Calculated properties

## tetragonal BaMg$_4$Ge$_3$ in P4/mmm, no. 123
r²SCAN results
states at the Fermi level per eV per atom of its element (Ba 5d): 0.077
states at the Fermi level per eV per atom of its element (Ge 4s): 0.005
states at the Fermi level per eV per atom of its element (Ge 4p): 0.13

## orthorhombic NiRhPt$_2$ in Cmmm, no. 65
r²SCAN results
states at the Fermi level per eV per atom of its element (Ni 3d): 0.88
states at the Fermi level per eV per atom of its element (Rh 4d): 1.16
states at the Fermi level per eV per atom of its element (Pt 5d): 0.70

## orthorhombic Zr$_2$TiN$_3$ in Immm, no. 71
r²SCAN results
states at the Fermi level per eV per atom of its element (Zr 4d): 0.41
states at the Fermi level per eV per atom of its element (Ti 3d): 1.06
states at the Fermi level per eV per atom of its element (N 2p): 0.11

## hexagonal Sc$_4$MgSnC$_2$ in P$\bar{6}$m2, no. 187
r²SCAN results
states at the Fermi level per eV per atom of its element (Sc 3d): 0.51
states at the Fermi level per eV per atom of its element (Sn 5s): 0.030
states at the Fermi level per eV per atom of its element (Sn 5p): 0.29
states at the Fermi level per eV per atom of its element (C 2p): 0.029

## orthorhombic Mn$_2$Co$_2$GeSi in Pmc2$_1$, no. 26
r²SCAN results
states at the Fermi level per eV per atom of its element (Mn 3d): 0.11
states at the Fermi level per eV per atom of its element (Co 3d): 0.16
states at the Fermi level per eV per atom of its element (Ge 4s): 0.018
states at the Fermi level per eV per atom of its element (Ge 4p): 0.12
states at the Fermi level per eV per atom of its element (Si 3p): 0.13

## Pd4AgGa in Cmmm
r²SCAN results
states at the Fermi level per eV per atom of its element (Pd 4d): 0.30
states at the Fermi level per eV per atom of its element (Ag 4d): 0.068
states at the Fermi level per eV per atom of its element (Ga 4s): 0.099
states at the Fermi level per eV per atom of its element (Ga 4p): 0.26

## rhombohedral Sr$_3$CaRh$_8$ in R3m, no. 160
r²SCAN results
states at the Fermi level per eV per atom of its element (Sr 4d): 0.14
states at the Fermi level per eV per atom of its element (Ca 3d): 0.10
states at the Fermi level per eV per atom of its element (Rh 4d): 0.97

## Mo2O3F in Cmcm
r²SCAN+U results
states at the Fermi level per eV per atom of its element (Mo 4d): 0.13
states at the Fermi level per eV per atom of its element (O 2p): 0.078
states at the Fermi level per eV per atom of its element (F 2p): 0.002

## dhcp FeH
r²SCAN results
states at the Fermi level per eV per atom of its element (Fe 3d): 0.84
states at the Fermi level per eV per atom of its element (H 1s): 0.050

## tetragonal AgAu$_5$Ge in P4/mmm, no. 123
r²SCAN results
states at the Fermi level per eV per atom of its element (Ag 4d): 0.039
states at the Fermi level per eV per atom of its element (Au 5d): 0.091
states at the Fermi level per eV per atom of its element (Ge 4s): 0.11
states at the Fermi level per eV per atom of its element (Ge 4p): 0.39

## MgFeGe in Pnma
r²SCAN results
states at the Fermi level per eV per atom of its element (Fe 3d): 0.50
states at the Fermi level per eV per atom of its element (Ge 4s): 0.015
states at the Fermi level per eV per atom of its element (Ge 4p): 0.22

## triclinic AgRh$_2$F$_{12}$ in P$\bar{1}$, no. 2
r²SCAN+rVV10 results
states at the Fermi level per eV per atom of its element (Ag 4d): 0.24
states at the Fermi level per eV per atom of its element (Rh 4d): 0.57
states at the Fermi level per eV per atom of its element (F 2p): 0.093